Calculated properties

antiperovskite MgCNi3 | PET-OMat-S (machine-learned potential) | volume of the unit cell 55.27 Å³ | number of formula units Z 1
tsumoite (BiTe) | GFN1-xTB (tight binding) | volume of the unit cell (12 atoms) 371.0 Å³ | volume per atom 30.92 Å³
tetragonal Pd5Ag2Sb (I4/mmm, no. 139) | PET-MAD-S 1.6 (machine-learned potential) | volume of the unit cell 258.3 Å³ | number of formula units Z 2
Ba2ZnTeF4 (Pmn21) | r2SCAN | volume of the unit cell (32 atoms) 710.1 Å³
monoclinic Ni2AuSn4 (C2/m, no. 12) | PBEsol | volume of the unit cell 271.9 Å³ | number of atoms in the cell 14
trigonal PtCu4Ga (P-3m1, no. 164) | PBEsol | volume of the unit cell (Z = 1) 75.15 Å³
Ag6Se2ClF (R3) | r2SCAN | volume of the unit cell (hexagonal axes) 601.8 Å³ | number of formula units Z 3 | volume per atom 20.06 Å³
tetragonal SrPbTi2O6 (P4/mmm, no. 123) | PW91 | volume of the unit cell (10 atoms) 123.7 Å³
tetragonal TiBe2Si2 (P4/mmm, no. 123) | r2SCAN | volume of the unit cell (Z = 1) 62.70 Å³
orthorhombic Na4Ag3F8 (Cmmm, no. 65) | r2SCAN | volume of the unit cell (30 atoms) 418.2 Å³ | volume per atom 13.94 Å³
tetragonal Tl7Fe2O2Cl8 (I4/mmm, no. 139) | PBEsol | volume of the unit cell (Z = 2) 907.1 Å³ | volume per atom 23.87 Å³
TaWB (P4/mbm) | r2SCAN | volume of the unit cell (12 atoms) 154.9 Å³
tetragonal Lu2RuHg (P4/mmm, no. 123) | r2SCAN | volume of the unit cell 84.00 Å³ | number of formula units Z 1 | volume per atom 21.00 Å³
monoclinic Cd2STe (Cm, no. 8) | Stillinger-Weber (force field) | volume of the unit cell 932.0 Å³ | number of formula units Z 8 | volume per atom 29.12 Å³
cubic Li2AuTl (F-43m, no. 216) | PBE | volume of the unit cell (16 atoms) 293.4 Å³
hexagonal LiZnGe (P63/mmc, no. 194) | r2SCAN | volume of the unit cell (Z = 2) 96.25 Å³